DFT results

compound	space group	functional	result
FeRuSi	P-62m	DFT (r2SCAN)	modulus of elasticity in shear 80 GPa; elastic modulus (E) 213 GPa
Pd3Sr4Si	Pmm2, #25	DFT (r2SCAN)	unscreened intraband plasma energy 2.84 eV; lowest unscreened intraband plasma energy over electric-field directions 1.43 eV; lowest volume plasmon energy E_p 6.83 eV; α_s (opaque sample) 50 %; T_lum (film thickness 10 nm) 38 %; width of the energy range where the principal components of Re ε differ in sign 0.00 eV